Fe(OH)2F [C2] | r²SCAN | unit cell volume: 211.0 Å³ | number of atoms in the cell: 24
HgSc4As4Se [R3m] | SevenNet-l3i5 (machine-learned potential) | unit cell volume (hexagonal axes, 30 atoms): 883.9 Å³
SiB2O5 [P2_12_12_1] | r²SCAN | unit-cell volume (32 atoms): 278.1 Å³ | volume per atom: 8.690 Å³
CsSbTeO6 [P312] | r²SCAN | cell volume V: 164.0 Å³ | number of formula units Z: 1
MgBeTe2 [I-42d] | r2SCAN+rVV10 | volume of the conventional unit cell (Z = 4): 440.0 Å³
Nb6AlGa [Pm-3] | r²SCAN | unit cell volume: 138.3 Å³ | number of formula units Z: 1 | volume per atom: 17.28 Å³
CaAgP [F-43m] | vdW-DF-cx | unit-cell volume (12 atoms): 256.8 Å³
Cd4Te3Se [I-42m] | r2SCAN+rVV10 | conventional cell volume: 527.2 Å³ | number of atoms in the cell: 16
V3Rh2Pt3 [Pm] | r²SCAN | unit cell volume: 111.7 Å³ | number of formula units Z: 1 | volume per atom: 13.97 Å³
Na7TaO6 [R3] | GGA-PBEsol | unit cell volume (hexagonal axes): 546.7 Å³ | number of formula units Z: 3
NaLiMoF6 [C2/c] | r2SCAN+U | conventional cell volume (36 atoms): 460.4 Å³
PX-phase lead(II) titanate | SevenNet-0 (machine-learned potential) | conventional cell volume (Z = 8): 615.1 Å³
Ni2Pt [P-3m1] | PET-OMat-S (machine-learned potential) | volume of the unit cell: 38.13 Å³ | number of formula units Z: 1
WGeSi [I4mm] | r²SCAN | cell volume V (6 atoms): 85.32 Å³ | volume per atom: 14.22 Å³
InAl3P2SbAs [Cm] | r²SCAN | cell volume V: 389.5 Å³ | number of formula units Z: 2
Hf3TiS8 [I-42m] | SevenNet-l3i5 (machine-learned potential) | cell volume (24 atoms): 487.2 Å³ | volume per atom: 20.30 Å³
UHBr2 [R3m] | r2SCAN+rVV10 | unit cell volume (hexagonal axes): 288.5 Å³ | number of formula units Z: 3
Ge3Hf3N8 [Pm] | GGA-PBEsol | volume of the unit cell (Z = 1): 197.4 Å³
Cs3Rb2AuSb2 [R-3m] | HSE | unit cell volume (hexagonal axes, 24 atoms): 1056 Å³ | volume per atom: 43.99 Å³
CdZnSn2As4 [I-4] | r²SCAN | conventional cell volume: 428.9 Å³ | number of formula units Z: 2
RbLaTa2O7 [P4/mmm] | HSE | unit cell volume (Z = 1): 169.5 Å³
LiMg2AlTe4 [Pmn21] | HSEsol | unit-cell volume (16 atoms): 500.5 Å³
CdHgSeTe [P3m1] | PET-MAD-S 1.6 (machine-learned potential) | unit cell volume: 387.2 Å³ | number of formula units Z: 3
Cd5SSe2Te2 [R3m] | r²SCAN | conventional cell volume (hexagonal axes): 917.0 Å³ | number of atoms in the cell: 30 | volume per atom: 30.57 Å³